{"formula": "Ba5Pb3", "sg": "I4/mcm", "xc": "r2SCAN meta-GGA", "partial DOS of Ba 5d states at E_F per eV and Ba atom": 0.15, "partial DOS of Pb 6s states at E_F per eV and Pb atom": 0.009, "partial DOS of Pb 6p states at E_F per eV and Pb atom": 0.21}